First-principles data

According to PBEsol+DMFT, NbV4Fe5 (P4/mmm, #123) has a Sommerfeld parameter γ of 56.07 mJ/(mol K²).
At the PBEsol+DMFT level, Nb ((001)-plane biaxial strain: -1%) shows a Sommerfeld parameter γ of 3.836 mJ/(mol K²). Experimentally, unstrained Nb (bcc, Im-3m) has a Sommerfeld coefficient of 7.8 mJ/(mol K²).